Ge6Si3C [I-4m2] / TM (remark: doubtful: it includes the strain energy of another functional's geometry) / formation energy: 0.24 eV/atom
K5ScO4 [Pmmn] / r2SCAN / formation energy: -1.93 eV/atom
tetragonal Co4MnY [I-4m2, #119] / r2SCAN / formation energy: -0.12 eV/atom
hexagonal Hf2YB6 [P6/mmm, #191] / mBEEF / formation energy: -0.84 eV/atom
tetragonal Tl2CuPS2 [I-4m2, #119] / r2SCAN / formation energy: -0.16 eV/atom
monoclinic Bi5Sn2Sr4 [P2/m, #10] / r2SCAN+rVV10 / formation energy: -0.71 eV/atom
orthorhombic GaTi3 [Cmcm, #63] / r2SCAN / formation energy: -0.36 eV/atom
tetragonal Al2Mo5Ti [P-4m2, #115] / HSE06 / formation energy: -0.27 eV/atom